Calculations on BiSbSeTe2 (C2/m) with LDA yield a conventional cell volume (20 atoms) of 602.5 Å³ and a volume per atom of 30.12 Å³.